Calculated properties

Crystal & Symmetry & Theory & Result \\
\hline
Ru$_{2}$CuPtO$_{8}$ & Immm & PET-OMat-S (machine-learned potential) & unit cell volume 257.0 Å³; number of formula units Z 2 \\
HgRb$_{2}$F$_{6}$ & Fm$\bar{3}$m & MS0 & unit cell volume (36 atoms) 660.1 Å³ \\
InBiTe$_{3}$ & R3m & r²SCAN+rVV10 & unit cell volume (hexagonal axes, 15 atoms) 549.3 Å³ \\
Ruddlesden-Popper Zr$_{2}$Ba$_{3}$S$_{7}$ & I4/mmm & r2SCAN & unit cell volume (Z = 2) 646.7 Å³ \\
SnAgLa$_{3}$S$_{7}$ & P6$_{3}$ & r2SCAN & unit cell volume (24 atoms) 576.0 Å³ \\
NiZnLa$_{2}$S$_{6}$ & Pc & r²SCAN+rVV10 & unit cell volume 1654 Å³; number of formula units Z 8 \\
ZrSiO$_{4}$ & I$\bar{4}$m2 & PBEsol & unit cell volume 280.9 Å³; number of atoms in the cell 12 \\
Pd6In5 & P3m1 & r2SCAN & unit cell volume (Z = 1) 198.3 Å³ \\
Ag$_{2}$CdC$_{2}$O$_{6}$ & P$\bar{3}$ & rev-vdW-DF2 & unit cell volume (Z = 1) 145.3 Å³ \\
KRbBi2F8 & P2/m & SevenNet-0+D3(BJ) (machine-learned potential) & unit cell volume 213.5 Å³; number of formula units Z 1 \\
BAl$_{6}$P$_{6}$Sb & R3m & PET-OMAD-S (machine-learned potential) & unit cell volume (hexagonal axes) 847.5 Å³; number of atoms in the cell 42 \\
AuI3 & P21/c & r²SCAN+rVV10 & unit cell volume 1186 Å³; number of atoms in the cell 32; volume per atom 37.06 Å³ \\